Task: estimate the DFT (r2SCAN) result for SrCaAl$_{2}$Si$_{2}$N$_{6}$ in P1, No. 1.
Answer: phonon contribution to the entropy (T = 50 K) 7 J/(mol K), phonon contribution to the entropy (T = 100 K) 32 J/(mol K), phonon contribution to the entropy (T = 200 K) 101 J/(mol K), phonon contribution to the entropy (T = 298 K) 168 J/(mol K), phonon contribution to the entropy (T = 600 K) 330 J/(mol K) and phonon contribution to the entropy (T = 1000 K) 470 J/(mol K)